Crystal, Symmetry, System, Method, Remark, Result
Ca2CoPt3Si4, P-4m2, "neutral Si-site vacancy (site 1 of 3), 30-site supercell", HISS, "doubtful: the cells may be in different spin or electronic states, so their differences needn't come from the stated change", N(E) within ~0.4 eV of EF 0.351 states/eV per atom; spin polarization near the Fermi level 2.73 %; cell spin magnetic moment 5.281 μ_B; maximum local spin moment 1.840 μ_B
ZrNb2Si2C5, P3m1, "As substituting for C (next to 4 Nb), 1 in 20", HLE17, -, N(E) within ~0.4 eV of EF 0.271 states/eV per atom
ZnMnAsO, P4mm, "neutral O-site vacancy, 32-site supercell", r2SCAN+rVV10, doubtful, N(E) within ~0.4 eV of EF 0.291 states/eV per atom
Sr2Pt4Ga3Sn, P-4m2, "Cd-for-Sn substitution, 1 out of 4", LDA, -, N(E) within ~0.4 eV of EF 0.482 states/eV per atom
Ba3Sc2O7, I4/mmm, -, r2SCAN+rVV10, -, N(E) within ~0.4 eV of EF 0.936 states/eV per atom
VCrGaC, P-3m1, -, OFR2, -, N(E) within ~0.4 eV of EF 0.705 states/eV per atom
Ti4InN, P2_1/m, "Pb-for-In substitution, 1 out of 4", BEEF-vdW, -, N(E) within ~0.4 eV of EF 0.923 states/eV per atom
TaSn3S8, P2/m, "P substituting for S (site 1 of 4), 1 in 16", r²SCAN, -, N(E) within ~0.4 eV of EF 0.309 states/eV per atom
AgAl, R-3m, "Ga-for-Al substitution (next to 3 Ag and 9 Al), 1 out of 16", r2SCAN+SOC, -, N(E) within ~0.4 eV of EF 0.257 states/eV per atom
Sr2Mg6Sn3, P-62m, -, vdW-DF2, -, N(E) within ~0.4 eV of EF 0.326 states/eV per atom
Nb2NiAl3, P6_3/mmc, under biaxial strain of +1.2% in the (10-10) plane, r²SCAN, -, N(E) within ~0.4 eV of EF 0.473 states/eV per atom; E_strained − E_unstrained 4.664 meV per atom; half-trace of the in-plane stress tensor (compression negative) 4.346 GPa
Zr5Sn3S, P6_3/mcm, "neutral interstitial Sn, 36-site supercell", HSE, "doubtful: the average over energy may be far from the value at the Fermi level itself, and can even change the other way", N(E) within ~0.4 eV of EF 0.361 states/eV per atom
Hf2TaSe6, -, "neutral Hf antisite on the Ta site in a sheet, 36-site supercell", r2SCAN+SOC, -, N(E) within ~0.4 eV of EF 0.328 states/eV per atom
FeSi-type PtAl, -, "Pd-for-Al substitution, 1 out of 16", HLE17, -, N(E) within ~0.4 eV of EF 0.318 states/eV per atom
WTiMo2Te8, P-6m2, "P-for-Te substitution (site 1 of 4), 1 out of 24", r²SCAN, -, N(E) within ~0.4 eV of EF 0.274 states/eV per atom
Sn4S3Se3Te2, Pm, "P substituting for S (site 3 of 3), 1 in 6", HSE12s, -, N(E) within ~0.4 eV of EF 0.150 states/eV per atom
Sn2Si4C5Ge, Pmm2, at 5 GPa, LDA, -, N(E) within ~0.4 eV of EF 0.074 states/eV per atom
Y2MnGa3, P63/mmc, -, HSE, -, N(E) within ~0.4 eV of EF 0.444 states/eV per atom; spin polarization near the Fermi level 16.06 %; G_VRH 51.14 GPa; Young's modulus (Voigt–Reuss–Hill average) 124.4 GPa; elastic tensor component C11 138.2 GPa; elastic tensor component C12 38.78 GPa
W2HfVS8, Pma2, superlattice period 2 + 2, rev-vdW-DF2, -, N(E) within ~0.4 eV of EF 0.539 states/eV per atom
Zr2PdNiCu2Ga2, P-4m2, "neutral Ni antisite on the Ga site, 32-site supercell", r²SCAN, -, N(E) within ~0.4 eV of EF 0.456 states/eV per atom
MnAl6, Cmcm, -2.25% uniaxial strain along [001], r2SCAN+rVV10, -, N(E) within ~0.4 eV of EF 0.317 states/eV per atom; E_strained − E_unstrained 3.523 meV per atom; uniaxial stress σ (positive in tension) -3.526 GPa
ordered Hf0.5Ti2.5NbN4, I4/mmm, "neutral N-site vacancy (next to 1 Hf, 2 Nb and 3 Ti), 32-site supercell", r2SCAN+SOC, -, N(E) within ~0.4 eV of EF 0.440 states/eV per atom
Ta3O8, Pmma, -, HSEsol, -, N(E) within ~0.4 eV of EF 0.307 states/eV per atom
La4SiAs2Se, P2/m, -, HSE, "doubtful: the average over energy may be far from the value at the Fermi level itself, and can even change the other way", N(E) within ~0.4 eV of EF 0.179 states/eV per atom
YLu2AlLa12O4, Pmm2, -, r²SCAN, -, "N(E) within ~0.4 eV of EF 0.900 states/eV per atom; energy of mixing ΔE_mix (reference states: YLuLa6O2 and LuAlLa6O2, both in space group Pmma) 10.06 meV per atom"
CoIrPt8, P4/m, -, GGA-PBEsol, -, N(E) within ~0.4 eV of EF 1.313 states/eV per atom; spin polarization near the Fermi level -13.76 %; G_VRH 107.1 GPa; Young's modulus (Voigt–Reuss–Hill average) 285.9 GPa; maximum zone-centre phonon frequency ω_max of the modelled cell 199.3 cm^-1; maximum local spin moment 2.078 μ_B
Ca5Ga2P4, Cmce, pressure: 6 GPa, GGA-PBEsol, -, N(E) within ~0.4 eV of EF 0.229 states/eV per atom
Ta3WAl12, Immm, under biaxial strain of +1% in the (001) plane, GGA-PBEsol, -, N(E) within ~0.4 eV of EF 0.294 states/eV per atom; E_strained − E_unstrained 3.305 meV per atom; half-trace of the in-plane stress tensor (compression negative) 3.397 GPa
Sc2VIr5B2, P4/mbm, "Mn substituting for Ir (4-fold site), 1 in 20", r²SCAN, -, N(E) within ~0.4 eV of EF 0.319 states/eV per atom; spin polarization near the Fermi level 52.82 %; maximum local spin moment 1.126 μ_B
TaW3SSe7, Cm, -, optB88-vdW, -, N(E) within ~0.4 eV of EF 0.277 states/eV per atom
RhPt3, I4/mmm, "Fe-for-Rh substitution, 1 out of 8", GGA-PBEsol, -, N(E) within ~0.4 eV of EF 1.480 states/eV per atom; spin polarization near the Fermi level 2.21 %; cell spin magnetic moment 5.21 μ_B; maximum local spin moment 3.205 μ_B
Pb3CGe2, P-4m2, -, LDA, -, N(E) within ~0.4 eV of EF 0.270 states/eV per atom